Calculated properties

According to vdW-DF-cx, Ni3Al4(001) (space group C2/m, no. 12) (film 13.5 angstroms in thickness) has a computed VBM–CBM gap of 0.00 eV.
According to DFT (PBE), WOsIr (space group Pnma, no. 62) has an atomic volume of 14.9 A^3/atom.
According to PBE+D3(BJ), AgAl3 (space group P-6m2) has an average DOS within approximately ±0.2 eV of the Fermi level of 0.325 states/eV per atom and a mean carrier speed at the Fermi energy of 10.38 10⁵ m/s.
According to HSE06 hybrid DFT, K2Na2SiSe4 (space group P-4, no. 81) has a computed VBM–CBM gap of 3.15 eV.
In the lab, GdCrS3 (monoclinic, P21/c) shows a density of 5.29 g/cm³ (X-ray density). At the DFT (PBE) level, GdCrS3 (space group Pnma) shows a crystal density of 5.54 g/cm3, a formation energy with respect to competing phases of 11 meV atom⁻¹ and an energy of cohesion of 4.80 eV atom⁻¹.
At the HSE06 hybrid DFT level, lithium cesium tungstate (CsLiWO4) (space group I-4, no. 82) shows a computed direct band gap of 6.30 eV.
At the DFT (PBE) level, Lu (space group P63/mmc) shows an average DOS within approximately ±0.2 eV of the Fermi level of 1.729 states/eV per atom and a mean carrier speed at the Fermi energy of 2.918 10⁵ m/s.
According to r2SCAN meta-GGA, In4Al2B2Sb7As (space group Amm2, no. 38) has an atomic volume of 28.2 A^3/atom.